Computed values

K8Pd3H8 (space group C2/m) by r2SCAN shifted to the HSE06 gap => static refractive index n(0) 2.11, optical permittivity ε_opt 4.46, real refractive index (589 nm) 2.51, long-wavelength refractive-index anisotropy 0.179, 589 nm birefringence 0.324, threshold energy for direct absorption of 1 per micrometer 1.54 eV
La2AsH3 (space group C2/m) by r2SCAN shifted to the HSE06 gap => static refractive index n(0) 3.07, optical permittivity ε_opt 9.43, real refractive index (589 nm) 3.96, long-wavelength refractive-index anisotropy 0.096, 589 nm birefringence 0.457, threshold energy for direct absorption of 1 per micrometer 1.75 eV
C4H8N2O2S (space group P-1) by r2SCAN+rVV10 shifted to the HSE06 gap => static refractive index n(0) 1.85, optical permittivity ε_opt 3.41, real refractive index (589 nm) 1.94, long-wavelength refractive-index anisotropy 0.544, 589 nm birefringence 0.706, constringence 11
RaH2 (space group P63/mmc) by r2SCAN shifted to the HSE06 gap + SOC => static refractive index n(0) 2.06, optical permittivity ε_opt 4.24, real refractive index (589 nm) 2.15, long-wavelength refractive-index anisotropy 0.037, 589 nm birefringence 0.041, constringence 16
Sr2GaTiS5 (space group Cmc21) by r2SCAN shifted to the HSE06 gap => static refractive index n(0) 2.26, optical permittivity ε_opt 5.10, real refractive index (589 nm) 2.36, long-wavelength refractive-index anisotropy 0.096, 589 nm birefringence 0.164, threshold energy for direct absorption of 1 per micrometer 2.46 eV
Tb3CuGeSe7 (space group P63) by r2SCAN shifted to the HSE06 gap => static refractive index n(0) 2.82, optical permittivity ε_opt 7.98, real refractive index (589 nm) 3.12, long-wavelength refractive-index anisotropy 0.044, 589 nm birefringence 0.095, threshold energy for direct absorption of 1 per micrometer 2.38 eV
AgBiMo4O14 (space group I4) by r2SCAN shifted to the HSE06 gap + SOC => static refractive index n(0) 2.05, optical permittivity ε_opt 4.22, real refractive index (589 nm) 2.12, long-wavelength refractive-index anisotropy 0.027, 589 nm birefringence 0.028, constringence 22
ordered CaSe0.75S0.25 (space group P2/c) by r2SCAN+rVV10 shifted to the HSE06 gap => static refractive index n(0) 2.22, optical permittivity ε_opt 4.94, real refractive index (589 nm) 2.32, long-wavelength refractive-index anisotropy 0.000, 589 nm birefringence 0.000, constringence 16
SrCa2Si3O9 (space group P-1) by r2SCAN shifted to the HSE06 gap => static refractive index n(0) 1.66, optical permittivity ε_opt 2.75, real refractive index (589 nm) 1.67, long-wavelength refractive-index anisotropy 0.006, 589 nm birefringence 0.006, constringence 70
C2H10Cr2N2O7 (space group C2/c) by r2SCAN+U+rVV10 shifted to the HSE06 gap => static refractive index n(0) 1.92, optical permittivity ε_opt 3.68, real refractive index (589 nm) 1.98, long-wavelength refractive-index anisotropy 0.095, 589 nm birefringence 0.104, constringence 20
Cs2RbCuF6 (space group Fm-3m) by r2SCAN shifted to the HSE06 gap => static refractive index n(0) 1.56, optical permittivity ε_opt 2.42, real refractive index (589 nm) 1.58, constringence 35, threshold energy for direct absorption of 1 per micrometer 4.33 eV, computed energy difference ΔE (absorption onset minus band gap) 0.00 eV
BaAgHgF6 (space group P1) by r2SCAN shifted to the HSE06 gap => static refractive index n(0) 1.61, optical permittivity ε_opt 2.58, real refractive index (589 nm) 1.63, long-wavelength refractive-index anisotropy 0.135, 589 nm birefringence 0.155, constringence 30
NaMg3(HAsO4)2(AsO4) (space group C2/c) by r2SCAN shifted to the HSE06 gap => static refractive index n(0) 1.67, optical permittivity ε_opt 2.79, real refractive index (589 nm) 1.69, long-wavelength refractive-index anisotropy 0.042, 589 nm birefringence 0.043, constringence 60
KPuTiO5 (space group C2/c) by r2SCAN shifted to the HSE06 gap => static refractive index n(0) 2.04, optical permittivity ε_opt 4.15, real refractive index (589 nm) 2.14, long-wavelength refractive-index anisotropy 0.201, 589 nm birefringence 0.289, threshold energy for direct absorption of 1 per micrometer 2.68 eV
YInTe2 (space group Amm2) by r2SCAN+rVV10 shifted to the HSE06 gap => static refractive index n(0) 5.13, optical permittivity ε_opt 26.3, real refractive index (589 nm) 3.26, long-wavelength refractive-index anisotropy 2.682, 589 nm birefringence 2.686, threshold energy for direct absorption of 1 per micrometer 0.41 eV
AgNiCl2F3 (space group C2/c) by r2SCAN+U shifted to the HSE06 gap => static refractive index n(0) 2.40, optical permittivity ε_opt 5.77, real refractive index (589 nm) 2.77, long-wavelength refractive-index anisotropy 1.000, 589 nm birefringence 1.337, threshold energy for direct absorption of 1 per micrometer 1.64 eV
TlCuNpSe3 (space group Cmcm) by r2SCAN+rVV10 shifted to the HSE06 gap => static refractive index n(0) 2.95, optical permittivity ε_opt 8.68, real refractive index (589 nm) 3.46, long-wavelength refractive-index anisotropy 0.279, 589 nm birefringence 0.785, threshold energy for direct absorption of 1 per micrometer 1.69 eV
Cs2SiB4S9 (space group C2) by r2SCAN+rVV10 shifted to the HSE06 gap => static refractive index n(0) 2.03, optical permittivity ε_opt 4.14, real refractive index (589 nm) 2.10, long-wavelength refractive-index anisotropy 0.110, 589 nm birefringence 0.124, constringence 21
Ag2NiVS4 (space group P-42m) by r2SCAN shifted to the HSE06 gap => static refractive index n(0) 2.64, optical permittivity ε_opt 6.97, real refractive index (589 nm) 3.22, long-wavelength refractive-index anisotropy 0.509, 589 nm birefringence 1.022, threshold energy for direct absorption of 1 per micrometer 1.66 eV
Sn3S2I2 (space group C2/m) by r2SCAN+rVV10 shifted to the HSE06 gap => static refractive index n(0) 3.05, optical permittivity ε_opt 9.33, real refractive index (589 nm) 3.76, long-wavelength refractive-index anisotropy 0.067, 589 nm birefringence 0.456, threshold energy for direct absorption of 1 per micrometer 1.57 eV
orthorhombic SrCuO2 by r2SCAN shifted to the HSE06 gap => static refractive index n(0) 2.15, optical permittivity ε_opt 4.64, real refractive index (589 nm) 2.30, long-wavelength refractive-index anisotropy 0.794, 589 nm birefringence 1.062, threshold energy for direct absorption of 1 per micrometer 3.49 eV
Cs3KMo2S8 (space group P-3m1) by r2SCAN+rVV10 shifted to the HSE06 gap => static refractive index n(0) 2.22, optical permittivity ε_opt 4.92, real refractive index (589 nm) 2.48, long-wavelength refractive-index anisotropy 0.044, 589 nm birefringence 0.038, threshold energy for direct absorption of 1 per micrometer 2.79 eV
FrKHfO3 (space group Cmcm) by r2SCAN shifted to the HSE06 gap => static refractive index n(0) 1.80, optical permittivity ε_opt 3.25, real refractive index (589 nm) 1.83, long-wavelength refractive-index anisotropy 0.062, 589 nm birefringence 0.066, constringence 44
ordered AlSb0.5P0.5 (space group P-4m2) by r2SCAN+rVV10 shifted to the HSE06 gap => static refractive index n(0) 2.96, optical permittivity ε_opt 8.77, real refractive index (589 nm) 3.28, long-wavelength refractive-index anisotropy 0.060, 589 nm birefringence 0.039, threshold energy for direct absorption of 1 per micrometer 2.03 eV